Calculated properties

crystal; space group; system; theory; remark; result
tetragonal Ba4Sn3O10; I4/mmm; -; GW (G0W0@PBEsol); -; theoretical smallest direct gap 3.283 eV
orthorhombic ordered Mg0.25Zn0.75O; Pmn2_1; -; DFT-r2SCAN; -; bulk modulus 143 GPa
orthorhombic Mg5MnV2O8; I2_12_12_1; -; r2SCAN+U; -; angle from collinear of the spiral's nearest spins that turn 75 °
orthorhombic InSbS4; Imma; -; DFT-r2SCAN; -; "hole mass (along a) 0.37 m_e; hole mass (along b) 5.7 m_e; hole mass (along c) 14 m_e"
monoclinic C8H6CaO5; P2_1/c; -; r2SCAN+rVV10; -; "energy above hull 144 meV/atom; cohesive energy 5.44 eV/atom; density 1.73 g/cm³"
amorphous La31Ti30Ta28W11 oxide; -; -; r2SCAN+rVV10; a learned potential made the glass; "density 6.305 g/cm³; Young's modulus 88.136 GPa; mean coordination of the cations 6.296; mean bond length 2.164 Å; formation energy -3.271 eV/atom"
MgCdTe2; Pmc21; -; r2SCAN+rVV10 and r2SCAN; signs depend on the cell's orientation; "piezoelectric stress coefficient (e15) 0.10 C/m²; piezoelectric stress coefficient (e24) 0.10 C/m²; piezoelectric stress coefficient (e31) 0.12 C/m²; piezoelectric stress coefficient (e32) 0.11 C/m²; piezoelectric stress coefficient (e33) -0.17 C/m²"
rhombohedral KSmO2; R-3m; -; DFT-r2SCAN; -; formation energy -2.92 eV per atom
orthorhombic CsErSiS4; P2_12_12_1; -; r2SCAN+rVV10; -; "hole mass (along b) 1.0 m_e; hole mass (along a) 2.8 m_e"
Pt2Te3/GaN(000-1) Schottky junction; -; -; DFT-r2SCAN; -; interface energy 1.94 J/m²
monoclinic BaYAgS3; P2_1/m; -; r2SCAN+rVV10; -; "gap slope with pressure -30.6 meV/GPa; theoretical gap slope with log volume 1.59 eV; theoretical least direct gap slope with log volume 1.11 eV; hydrostatic bulk modulus 51.9 GPa"
tetragonal Ta3TiRh4; I4/mmm; -; DFT-r2SCAN; -; volume 15.4 Å³ per atom
Ge–Si–Se glass (8 at.% Ge, 36 at.% Si and 56 at.% Se); -; -; r2SCAN+rVV10; a learned potential made the glass; "electronic dielectric constant 6.15; static dielectric constant 8.17"
orthorhombic K3ErSi3O8(OH)2; Pnma; interstitial Si (Si_i); r2SCAN with HSE06 band edges; "further charges may be stable; 4f levels left out"; "transition level above valence band (+2/+1) 3.60 eV; transition level below conduction band (+2/+1) 2.93 eV; transition level above valence band (+1/0) 5.07 eV; transition level below conduction band (+1/0) 1.47 eV"
rhombohedral ordered Ba1.5Sr0.5YSbO6; R3; n-type conduction; r2SCAN with spin–orbit coupling; -; highest power factor over relaxation time (with a coefficient of at least 100 microvolt per K, 300 K) 3.2 ×10¹⁰ W/(m K² s)
tetragonal MgInAlSe4; I-4; ε_biax = +0.5% in the (110) plane; DFT-r2SCAN; -; "energy relative to the unstrained cell 0.280 meV/atom; mean in-plane stress, positive in tension 0.328 GPa"
tetragonal Zn3CoFe8O16; P-4m2; -; r2SCAN+U; -; electron mass (in the ab plane) 1.6 m_e
monoclinic K2TiSi6O15; P2_1; -; DFT-r2SCAN; -; "mean Bader basin volume (K) 20.8 Å³; mean Bader basin volume (Ti) 6.8 Å³; mean Bader basin volume (Si) 2.8 Å³; mean Bader basin volume (O) 17.2 Å³"
orthorhombic CaLaCuSi3; Fmmm; -; DFT-r2SCAN; -; "resistivity rise at 300 K 0.38 % per K; resistivity at 77 K 6.1 μΩ cm; resistivity of 8nm wire along best of three axes at 300 K 45 μΩ cm; current weighted mean free path at 300 K 5.5 nm; Drude lifetime at 300 K 11 fs; electronic thermal conductivity by Wiedemann Franz at 300 K 16 W/(m K)"
Pm-3m BaZrO3(100) on P-3m1 BaMg2P2(10-11); -; -; r2SCAN+rVV10 with HSE06 band edges; -; "valence offset (film less substrate) -3.00 eV; conduction offset (film less substrate) -0.08 eV"
orthorhombic ZnCrO4; Cmcm; -; r2SCAN shifted to the HSE06 gap; -; "refractive index at long wavelengths 2.23; electronic permittivity 4.99; refractive index at 589 nm 2.35; birefringence at long wavelengths 0.034; birefringence at 589 nm 0.062; Abbe number 14"
(100) tetragonal RbCl2 surface; I4/mmm; 9.0 Å thick layer; DFT (LDA); doubtful: it includes the strain energy of another functional's geometry; surface energy 0.24 J/m²
tetragonal TaRu8; I4/mmm; -; vdW-DF; -; density of states within about 0.2 eV of the Fermi level 1.153 states/eV per atom
orthorhombic Hf2Fe2Co5; Fmmm; -; DFT-r2SCAN; -; "resistivity times mean free path along worst axis 22.6 ×10⁻¹⁶ Ω m²; spin polarisation of current 59 %"